orthorhombic Cs4Cd2PbSn (space group #38) by DFT-r2SCAN => energy above hull 0.0 meV/atom, cohesive energy 1.66 eV/atom, density 4.74 g/cm³, formation energy with spin-orbit coupling -0.300 eV/atom
triclinic Tl2PbCuF6 (space group #2) by DFT-r2SCAN => energy above hull 47 meV/atom, cohesive energy 3.67 eV/atom, density 7.67 g/cm³, formation energy with spin-orbit coupling -1.983 eV/atom
monoclinic Li(NH3)B3H8 (space group #9) by r2SCAN+rVV10 => energy above hull 78 meV/atom, cohesive energy 3.46 eV/atom, density 0.80 g/cm³
trigonal Rb3NaCo2Br8 (space group #164) by r2SCAN+U+rVV10 => energy above hull 38 meV/atom, density 3.65 g/cm³
tetragonal Hf2RuPdBi2 (space group #122) by DFT-r2SCAN => energy above hull 31 meV/atom, cohesive energy 5.13 eV/atom, density 12.36 g/cm³, formation energy with spin-orbit coupling -0.465 eV/atom
monoclinic C8H9NO6 (space group #7) by r2SCAN+rVV10 => energy above hull 186 meV/atom, cohesive energy 4.93 eV/atom, density 1.59 g/cm³
Zn(N3)2 (space group C2) by DFT-r2SCAN => energy above hull 415 meV/atom, cohesive energy 3.92 eV/atom, density 2.52 g/cm³
orthorhombic Pb2LaAgS4 (space group #63) by r2SCAN+rVV10 => energy above hull 62 meV/atom, cohesive energy 4.34 eV/atom, density 6.60 g/cm³, formation energy with spin-orbit coupling -1.042 eV/atom